compound & theory & ε(0) \\
\hline
monoclinic Sr$_2$CaWO$_6$ & DFT (r2SCAN) & 19.7 \\